Calculations on the (110) surface of Nb8W [I4/mmm] (20.8 Å film) with HSE06 yield an average DOS within approximately ±0.2 eV of the Fermi level of 1.027 states/eV per atom. Calculations on CrFeCoSi [F-43m] with MGGAC yield an average DOS within approximately ±0.2 eV of the Fermi level of 0.556 states/eV per atom, an average electron speed at the Fermi level of 1.850 10⁵ m/s, a spin polarisation in the vicinity of the Fermi level of 99.93 % and a maximum atom-resolved spin moment of 2.146 μB. Calculations on Ti2Ru6C [Fm-3m] with PBEsol yield an average DOS within approximately ±0.2 eV of the Fermi level of 0.976 states/eV per atom. With rev-vdW-DF2, we obtain for the (100) MgLaIrGe2 surface [I-4m2] (8.3 Å film) an average DOS within approximately ±0.2 eV of the Fermi level of 0.632 states/eV per atom. Calculations on Ge2TeSe6 [C2/m] with rev-vdW-DF2 yield an average DOS within approximately ±0.2 eV of the Fermi level of 0.225 states/eV per atom. With r2SCAN+SOC, we obtain for ordered AgGe0.5Sn0.5 [P4/mmm] an average DOS within approximately ±0.2 eV of the Fermi level of 0.345 states/eV per atom. With BLYP, we obtain for TaCuAl [P4/nmm] an average DOS within approximately ±0.2 eV of the Fermi level of 0.529 states/eV per atom. With vdW-DF3-opt1, we obtain for LaCu2Au [P4/mmm] an average DOS within approximately ±0.2 eV of the Fermi level of 0.565 states/eV per atom and an average electron speed at the Fermi level of 5.082 10⁵ m/s.